Computed values

| Compound | Symmetry | Functional | Result |
|---|---|---|---|
| CoCuO4 | Cmmm | MACE-MPA-0 (machine-learned potential) | unit-cell volume 114.1 Å³; number of atoms in the cell 12 |
| CuPdAg4 | C2/m | r2SCAN meta-GGA | volume of the unit cell (12 atoms) 191.1 Å³ |